{"formula": "MgIn6Sn5", "sg": "Cmmm", "xc": "r²SCAN", "heat of formation [eV/atom]": 0.08}
{"formula": "PdZn", "sg": "Pnma", "xc": "r²SCAN", "heat of formation [eV/atom]": -0.49}